DFT results

With r2SCAN with HSE06 band edges, we obtain for monoclinic Ba<sub>2</sub>Sc<sub>2</sub>(B<sub>2</sub>O<sub>5</sub>)(BO<sub>3</sub>)<sub>2</sub> (C2/c) (remark: only lower bounds) a p-type pinning energy E<sub>pin</sub>(p) − E<sub>VBM</sub> of 0.79 eV.
Calculations on monoclinic K<sub>3</sub>BAs<sub>2</sub> (C2/c) with r2SCAN+rVV10 with HSE06 band edges (remark: only lower bounds) yield a p-type pinning energy E<sub>pin</sub>(p) − E<sub>VBM</sub> of 0.08 eV and an n-type doping limit (E<sub>CBM</sub> − E<sub>F</sub>) of -0.04 eV.
Calculations on trigonal AgScS<sub>2</sub> (P-3m1) with r2SCAN with HSE06 band edges yield a p-type pinning energy E<sub>pin</sub>(p) − E<sub>VBM</sub> of 0.21 eV and an n-type doping limit (E<sub>CBM</sub> − E<sub>F</sub>) of 0.98 eV.
Calculations on monoclinic SrCF (C2/m) with r2SCAN with HSE06 band edges yield a p-type pinning energy E<sub>pin</sub>(p) − E<sub>VBM</sub> of 3.35 eV and an n-type doping limit (E<sub>CBM</sub> − E<sub>F</sub>) of -0.03 eV.
Calculations on hexagonal MgCN<sub>2</sub> (P6<sub>3</sub>/mmc) with r2SCAN with HSE06 band edges (remark: only lower bounds) yield a p-type pinning energy E<sub>pin</sub>(p) − E<sub>VBM</sub> of 1.23 eV and an n-type doping limit (E<sub>CBM</sub> − E<sub>F</sub>) of 0.69 eV.
Calculations on monoclinic CuGaTeSe (Cc) with r2SCAN+rVV10 with HSE06 band edges yield a p-type pinning energy E<sub>pin</sub>(p) − E<sub>VBM</sub> of -0.26 eV and an n-type doping limit (E<sub>CBM</sub> − E<sub>F</sub>) of 0.64 eV.
Calculations on delafossite YCuO2 (R-3m) with r2SCAN with HSE06 band edges (remark: only lower bounds) yield a p-type pinning energy E<sub>pin</sub>(p) − E<sub>VBM</sub> of 0.00 eV.
With r2SCAN+rVV10 with HSE06 band edges, we obtain for monoclinic BiCuO<sub>2</sub> (P2<sub>1</sub>/m) a p-type pinning energy E<sub>pin</sub>(p) − E<sub>VBM</sub> of 0.07 eV and an n-type doping limit (E<sub>CBM</sub> − E<sub>F</sub>) of 0.23 eV.